First-principles data

| crystal | space group | functional | result |
|---|---|---|---|
| SrCdMn2Cl8 | P2/m | r2SCAN+U+rVV10 | distance to the next valence band of its spin 0.08 eV |
| SrCaMnS3 | Cmcm | r2SCAN | distance to the next valence band of its spin 0.00 eV |
| Na2PuGeS4 | P2/m | r2SCAN | distance to the next valence band of its spin 0.00 eV |
| Al2Np2O5 | P4/mmm | r2SCAN | distance to the next valence band of its spin 0.22 eV |
| RbNpI2Br6 | P-1 | r2SCAN+rVV10 | distance to the next valence band of its spin 0.00 eV |
| RbInVBr6 | P-31c | r2SCAN+U+rVV10 | distance to the next valence band of its spin 0.00 eV |
| VB2O4 | C2/c | r2SCAN+U | distance to the next valence band of its spin 0.00 eV |
| Ag2AlTi2S6 | C2/m | r2SCAN | distance to the next valence band of its spin 0.38 eV |
| Cs2YNpS4 | P2/m | r2SCAN+rVV10 | distance to the next valence band of its spin 0.02 eV |
| C11H9CuN2O6P | P-1 | r2SCAN+rVV10 | distance to the next valence band of its spin 0.00 eV; distance to the valence top of the other spin 0.34 eV |
| Fr2TlEuF6 | Fm-3m | r2SCAN | distance to the next valence band of its spin 0.10 eV |
| MnIn2GeO6 | R3 | r2SCAN+U | distance to the next valence band of its spin 0.06 eV |
| Rb2NaFeOF5 | I4mm | r2SCAN+U | distance to the next valence band of its spin 0.00 eV |
| double perovskite Sr2YbNbO6 | - | r2SCAN | distance to the next valence band of its spin 0.00 eV |
| La2Cu2O5 | P42/m | r2SCAN | distance to the next valence band of its spin 0.18 eV |
| NiCoO3 | P-1 | r2SCAN+U | distance to the next valence band of its spin 0.10 eV |
| Rb2NaAmF6 | I4/m | r2SCAN | distance to the next valence band of its spin 0.26 eV |
| RbCuMnBr6 | C2 | r2SCAN+U+rVV10 | distance to the next valence band of its spin 0.00 eV |
| BaMoSbO6 | P312 | r2SCAN+U | distance to the next valence band of its spin 1.65 eV |
| MnCr2V3(PO4)6 | P1 | r2SCAN+U | distance to the next valence band of its spin 0.00 eV |
| VPO4 | P63mc | r2SCAN+U | distance to the next valence band of its spin 0.09 eV |
| C18H20MnN4O8 | P-1 | r2SCAN+rVV10 | distance to the next valence band of its spin 0.17 eV; distance to the valence top of the other spin 2.23 eV |
| MnW(PO4)2 | P21/m | r2SCAN+U | distance to the next valence band of its spin 0.05 eV |
| Pu2TiF8 | C2/m | r2SCAN+U | distance to the next valence band of its spin 0.67 eV |
| NaMnPaS4 | Imma | r2SCAN | distance to the next valence band of its spin 0.00 eV |
| FrTlNiF6 | Imma | r2SCAN+U | distance to the next valence band of its spin 0.02 eV |
| CrPaSiO6 | P-31c | r2SCAN+U | distance to the next valence band of its spin 0.19 eV |
| BaEu(OH)2Cl2 | P3m1 | r2SCAN | distance to the next valence band of its spin 0.03 eV |
| Na2SrOsO5 | Immm | r2SCAN | distance to the next valence band of its spin 0.01 eV |
| DyMn2O5 | Pbam | r2SCAN+U | distance to the next valence band of its spin 0.00 eV |
| KCmO2 | R-3m | r2SCAN | distance to the next valence band of its spin 0.07 eV |
| NbMn2P12 | C2/c | r2SCAN | distance to the next valence band of its spin 0.00 eV |